Computed values

Compound & Symmetry & Method & Conventional cell volume (Z = 4) [Å³] \\
\hline
BiBr₃ & Cmcm & r2SCAN+D4 & 481.6 \\